First-principles data

## pyrite-type CoTe2
PET-OMat-S (machine-learned potential) results
cell volume: 253.6 Å³
number of formula units Z: 4

## Cr2O3(PO4) (space group P21, monoclinic)
r2SCAN+U results
cell volume (Z = 2): 271.2 Å³
volume per atom: 13.56 Å³

## PrCoC2 (space group Cc, monoclinic)
SevenNet-l3i5 (machine-learned potential) results
cell volume (Z = 4): 213.0 Å³

## Cs2SbOF5 (space group I4mm, tetragonal)
DFT-PBEsol results
cell volume (18 atoms): 389.6 Å³

## Ru3Al2B2 (space group Cmmm, orthorhombic)
DFT-r2SCAN results
cell volume: 155.7 Å³
number of atoms in the cell: 14

## famatinite In0.25Ga0.75As
DFT-r2SCAN results
cell volume (16 atoms): 385.3 Å³

## cattierite (CoS2)
optB88-vdW results
cell volume (12 atoms): 169.4 Å³

## C14H9N2Cl (space group P21, monoclinic)
r2SCAN+D4 results
cell volume: 531.4 Å³
number of atoms in the cell: 52

## Rb2Nb40Sb11Te4I2 (space group Imm2, orthorhombic)
r2SCAN+rVV10 results
cell volume: 2538 Å³
number of formula units Z: 2

## TeO3 (space group R-3c, rhombohedral)
DFT-HSE06 results
cell volume (hexagonal axes, Z = 6): 277.0 Å³
volume per atom: 11.54 Å³

## ordered Rb2.5Na0.5CO3F (space group Pm, monoclinic)
HISS+SOC results
cell volume (16 atoms): 295.5 Å³
volume per atom: 18.47 Å³

## TiVO(PO4) (space group C2/c, monoclinic)
DFT-r2SCAN results
cell volume (Z = 4): 366.1 Å³
volume per atom: 11.44 Å³